Simulation summary

Formula; Symmetry; Functional; Result
Sr2OTe; No. 129; r2SCAN+rVV10 and r2SCAN; "electron Frohlich coupling 1.71; electron polaron binding 56 meV; electron polaron mass 0.51 m_e; hole Frohlich coupling 3.21; hole polaron binding 108 meV; mean longitudinal polar phonon 32 meV"
YCuO3; No. 62; DFT (r2SCAN); "electron Frohlich coupling 0.945; electron polaron binding 47 meV; electron polaron mass 1.5 m_e; hole Frohlich coupling 1.38; hole polaron binding 70 meV; hole polaron mass 3.6 m_e"
NaScP2S6; No. 43; DFT (r2SCAN); "electron Frohlich coupling 2.88; electron polaron binding 111 meV; mean longitudinal polar phonon 37 meV"
scheelite lutetium orthovanadate; -; DFT (r2SCAN); "electron Frohlich coupling 3.48; electron polaron binding 231 meV; electron polaron mass 5.5 m_e; hole Frohlich coupling 3.86; hole polaron binding 258 meV; hole polaron mass 9.7 m_e"
Cs2NaC6N9; No. 176; DFT (r2SCAN); "electron Frohlich coupling 4.88; electron polaron binding 116 meV; electron polaron mass 3.0 m_e; mean longitudinal polar phonon 22 meV"
tetragonal BaCu2S2; -; DFT (r2SCAN); "electron Frohlich coupling 1.03; electron polaron binding 28 meV; electron polaron mass 0.37 m_e; mean longitudinal polar phonon 27 meV"
KH7C3O3; C2/m; r2SCAN+rVV10 and r2SCAN; "electron Frohlich coupling 2.84; electron polaron binding 171 meV; electron polaron mass 1.9 m_e; hole Frohlich coupling 4.44; hole polaron binding 274 meV"
ZnSc2S4 thiospinel; -; DFT (r2SCAN); "electron Frohlich coupling 0.808; electron polaron binding 36 meV; electron polaron mass 0.36 m_e; hole Frohlich coupling 1.23; hole polaron binding 55 meV; hole polaron mass 1.0 m_e"
AuRhO2; No. 194; DFT (r2SCAN); "electron Frohlich coupling 0.100; electron polaron binding 6.8 meV; electron polaron mass 0.56 m_e; mean longitudinal polar phonon 68 meV"
Mg2TeS; No. 122; r2SCAN+rVV10 and r2SCAN; "electron Frohlich coupling 0.673; electron polaron binding 30 meV; electron polaron mass 0.26 m_e; mean longitudinal polar phonon 44 meV"
monoclinic LiYO2; -; DFT (r2SCAN); "electron Frohlich coupling 2.00; electron polaron binding 151 meV; electron polaron mass 0.73 m_e; mean longitudinal polar phonon 73 meV"